[PBEsol+DMFT] TaNi₂Si₂ [I4/mmm]: γel = 4.885 mJ/(mol K²)
[PBEsol+DMFT] IrPtRu₂Ni₄Si₄ [I4mm]: γel = 31.63 mJ/(mol K²)
[PBEsol+DMFT] LaLu₂Co₂B₂O₃ [I4/mmm], keeping the LaY₂Co₂B₂O₃ lattice: γel = 6.82 mJ/(mol K²)
[PBEsol+DMFT] AgCu4CoSn2 [Pmm2], -1% biaxial strain in the (010) plane: γel = 24.640 mJ/(mol K²)
[PBEsol+DMFT] CoNiIn6 [P4/mmm]: γel = 15.616 mJ/(mol K²)
[PBEsol+DMFT] ZrNbSe₂Te₂ [P3m1]: γel = 11.856 mJ/(mol K²)
[PBEsol+DMFT] Ta₄V₂MnFe [P4/mmm]: γel = 16.904 mJ/(mol K²)
[PBEsol+DMFT] Mn₄GaGe₃ [R3], under biaxial strain of +1.2% in the (10-10) plane: γel = 93.04 mJ/(mol K²)
[PBEsol+DMFT] A15 Nb3Pt [Pm-3n]: γel = 17.252 mJ/(mol K²)
[PBEsol+DMFT] Y₂Ta₃NbGe₄ [C222]: γel = 8.61 mJ/(mol K²)
[PBEsol+DMFT] Pt₂NiGa [P4/mmm]: γel = 18.056 mJ/(mol K²)
[PBEsol+DMFT] Sr₄Rh₂Au₂CN [I4/mmm]: γel = 7.55 mJ/(mol K²)
[PBEsol+DMFT] MnFeSn₂ [P4/mmm] (remark: not the ground state): γel = 45.08 mJ/(mol K²)
[PBEsol+DMFT] MoReS₄ [C2/m], ultrathin sheet, 1-layer slab: γel = 4.854 mJ/(mol K²)
[PBEsol+DMFT] Ti2TaMoSe8 [Cm]: γel = 29.45 mJ/(mol K²)
[PBEsol+DMFT] TaCo3Al2 [P4/mmm]: γel = 8.424 mJ/(mol K²)